With DFT-r2SCAN, we obtain for Au2HgSnS2Te2 (Fmm2) a unit cell volume of 914.4 Å³, a number of atoms in the cell of 32 and a volume per atom of 28.58 Å³.
With DFT-HSE06, we obtain for LaCuGa2Al (I-4m2) a unit cell volume of 193.9 Å³ and a number of atoms in the cell of 10.
With DFT-PBEsol, we obtain for germanium disulfide (P42/mnm) a unit-cell volume (6 atoms) of 116.9 Å³.
Calculations on tetragonal lead titanate (P4mm) with DFT (LDA) yield a unit-cell volume of 60.61 Å³ and a number of atoms in the cell of 5.
Calculations on rock-salt niobium carbide with DFT-PBEsol yield a conventional cell volume of 88.01 Å³ and a number of atoms in the cell of 8.
With PBE+D3(BJ), we obtain for W3MoSe4TeS3 (Pm) a conventional cell volume (12 atoms) of 232.6 Å³ and a volume per atom of 19.38 Å³.
Calculations on NaLiTe (Pnma) with r2SCAN+rVV10 yield a volume of the conventional unit cell of 289.2 Å³, a number of formula units Z of 4 and a volume per atom of 24.10 Å³.
Calculations on BaZn2PF3 (P4mm) with DFT-r2SCAN yield a cell volume (7 atoms) of 121.5 Å³.